Calculations on Rb2KCl3 (rubidium potassium chloride) (Immm) with r2SCAN+rVV10 yield an electron density of states mass of 0.43 m_e, an effective density of conduction states at 300 K of 7.2e+18 per cm³, a distance to the next conduction band of 1.82 eV, a hole mass of 4.0 m_e, a hole density of states mass of 7.8 m_e and an effective density of valence states at 300 K of 5.4e+20 per cm³.
Calculations on Al2GeTe4 (I-4) with r2SCAN+rVV10 yield a mean Bader basin volume (Al) of 8.7 Å³, a mean Bader basin volume (Ge) of 25.6 Å³ and a mean Bader basin volume (Te) of 47.4 Å³.